{"compound": "ScBiO3", "space_group": "Cc", "method": "r2SCAN", "remark": "doubtful", "unit-cell volume (40 atoms) [Å³]": 550.9}
{"compound": "cadmium diarsenide", "space_group": "I4122, No. 98", "method": "r2SCAN", "unit-cell volume (12 atoms) [Å³]": 305.3}
{"compound": "MoVSe4", "space_group": "P-6m2", "method": "HSE06+D3(BJ)", "unit-cell volume [Å³]": 112.7, "number of formula units Z": 1}
{"compound": "MgCdGe2N4", "space_group": "P21, No. 4", "method": "HSE06+D3", "unit-cell volume (16 atoms) [Å³]": 193.3, "volume per atom [Å³]": 12.08}
{"compound": "Cu2Sc5Te8", "space_group": "R-3m", "method": "rev-vdW-DF2", "unit-cell volume (hexagonal axes) [Å³]": 1211, "number of atoms in the cell": 45}
{"compound": "Ni3S4", "space_group": "Fd-3m", "method": "LDA", "unit-cell volume [Å³]": 781.5, "number of formula units Z": 8}
{"compound": "Ba2Zn3", "space_group": "P-3m1", "method": "PBEsol+D3(BJ)", "unit-cell volume (5 atoms) [Å³]": 144.7, "volume per atom [Å³]": 28.93}
{"compound": "Fe6SiGe2", "space_group": "P-62m", "method": "PET-OMat-S (machine-learned potential)", "unit-cell volume (Z = 1) [Å³]": 110.9}
{"compound": "LiAgTa2O6", "space_group": "R3, No. 146", "method": "PBEsol", "unit-cell volume (hexagonal axes, Z = 3) [Å³]": 342.6}
{"compound": "lithia", "space_group": "Pn-3m, No. 224", "method": "PBE+U", "unit-cell volume [Å³]": 72.36, "number of formula units Z": 2}
{"compound": "magnesium sulphate", "space_group": "Cmcm, No. 63", "method": "r2SCAN", "unit-cell volume (Z = 4) [Å³]": 264.7, "volume per atom [Å³]": 11.03}
{"compound": "NbWB2", "space_group": "Amm2, No. 38", "method": "PBEsol", "unit-cell volume (8 atoms) [Å³]": 85.53, "volume per atom [Å³]": 10.69}
{"compound": "WPd2", "space_group": "Immm, No. 71", "method": "PET-MAD-S 1.6 (machine-learned potential)", "unit-cell volume [Å³]": 89.45, "number of atoms in the cell": 6}
{"compound": "Sr2CoN", "space_group": "I4/mcm", "method": "PBEsol", "unit-cell volume (Z = 4) [Å³]": 379.8}
{"compound": "Y3SbO6", "space_group": "R-3, No. 148", "method": "HSEsol", "unit-cell volume (hexagonal axes) [Å³]": 886.2, "number of formula units Z": 6}
{"compound": "Mg6AgGa2", "space_group": "C2/m, No. 12", "method": "r2SCAN", "unit-cell volume [Å³]": 352.3, "number of atoms in the cell": 18}